Q: What does r2SCAN+rVV10 give for the (112) orthorhombic Sc3CoC4 surface (Immm)?
A: The surface formation energy is 1.92 J/m^2.

Q: What does r²SCAN give for the (100) cubic Mn2Ga3 surface (P4_132)?
A: The surface formation energy is 1.15 J/m^2.

Task: estimate the r2SCAN+rVV10 result for the (311) rock-salt lead telluride surface.
Answer: surface formation energy 0.45 J/m^2

Q: What does r²SCAN give for the (10-2) surface of Ca2BiF (P21/c)?
A: The surface formation energy is 0.45 J/m^2.

Q: What does r²SCAN give for the (01-11) trigonal MgZrAs2 surface (P-3m1)?
A: The surface formation energy is 0.92 J/m^2.

Task: estimate the r²SCAN result for the (100) surface of Ru2CoAl3 (P4/nmm) (10.4 Å film) (remark: doubtful: it includes the strain energy of another functional's geometry).
Answer: surface formation energy 2.49 J/m^2

Q: What does r²SCAN give for the (310) tetragonal Ta3Ge surface (I-4)?
A: The surface formation energy is 2.48 J/m^2.

Task: estimate the r²SCAN result for the (11-20) rhombohedral perovskite barium cerate surface (6.2 Å film).
Answer: surface formation energy 0.85 J/m^2